Simulation summary

r2SCAN predicts that thortveitite-type yttrium pyrosilicate has a mean phonon frequency ⟨ω⟩ for Y atoms of 193 cm⁻¹, a mean phonon frequency ⟨ω⟩ for Si atoms of 589 cm⁻¹ and a mean phonon frequency ⟨ω⟩ for O atoms of 485 cm⁻¹.

r2SCAN predicts that CaLa2Si2 (P4/mbm) has an unscreened free-carrier plasma energy ħω_p of 2.08 eV, a lowest plasmon frequency of 12.79 eV, a solar absorptivity of the opaque material of 52 %, a visible light transmittance of a 10 nm film of 27 %, a width of the hyperbolic frequency range of 0.00 eV and an absorptive part ε2 of the interband dielectric function averaged from 800 to 2500 nm of 14.

PBEsol gives Ta2Mg3O8 (R-3m) a formation energy from the elements of -2.79 eV per atom.

r2SCAN predicts that AlY2Si2 (Immm) has a volume-normalized absorption cross section of a small nanosphere in water (400–700 nm) of 13 μm²/μm³ and a volume-normalized absorption cross section of a small nanosphere in water (700–1350 nm) of 4.7 μm²/μm³.

r2SCAN predicts that CaNa6Cl8 (Fm-3m) has a B/G of 1.58, a longitudinal speed of sound of 4.38 km s⁻¹, a vt of 2.57 km s⁻¹, a mean sound velocity vm of 2.85 km s⁻¹, a TD of 294 K and a minimum lattice thermal conductivity of 0.64 W/m-K.

r2SCAN predicts that PbTi2Zr2Sb (I4mm) has a volume of 21.1 Å^3/atom.

HSE06 predicts that Co(VO)2(PO4)2·4H2O (P-1) has a theoretical electronic band gap of 4.09 eV.

PBEsol predicts that Al2PAs (R3m) has an εs of 11.0.

r2SCAN+rVV10 predicts that a-Se42Ge30Te18P10 (remark: a learned potential made the glass) has a ρ of 4.56 g cm⁻³.

r2SCAN shifted to the HSE06 gap predicts that CaRbPO4 (P2_1/m) has a refractive index for 589 nm light polarised parallel to the b-axis of 1.59, a refractive index at 28° from [001] at a wavelength of 589 nm of 1.59 and a refractive index n at 11° from [100] (λ = 589 nm) of 1.61.

r2SCAN+rVV10 with HSE06 band edges predicts that F on O's site in alpha-V2O5 (Pmmn) (site 4e at 0.25 0.1 0.49) has a charge-state transition level (0/+) referenced to the VBM of 2.43 eV and a donor ionization energy (0/+) of 0.83 eV.

r2SCAN gives MnCo2AuN (P4/mmm) a mean Bader basin volume V_Bader of Mn of 9.3 Å^3, a mean Bader basin volume V_Bader of Co of 10.1 Å^3, a mean Bader basin volume V_Bader of Au of 20.2 Å^3 and a mean Bader basin volume V_Bader of N of 8.7 Å^3.